(100)-oriented cubic strontium zirconate surface (Pm-3m), SrO-terminated, with ZrO$_2$ beneath, from the bulk band edges by r2SCAN meta-GGA => surface ionization potential (IP) 4.8 eV